Calculated properties

Calculations on trigonal Ge5Sn3 (No. 156) with BLYP+SOC yield a cell volume of 245.6 Å³ and a number of formula units Z of 1.
Calculations on orthorhombic Bi5Pd3Sr2 (No. 36) with r2SCAN+rVV10 yield a unit-cell volume (40 atoms) of 1034 Å³ and a volume per atom of 25.86 Å³.